Formula  Symmetry  Theory  Formation energy from the elements [eV/atom]
PdAu4In  C2/m  DFT-r2SCAN  -0.19
In4N2PSb  Amm2  DFT-PBEsol  0.17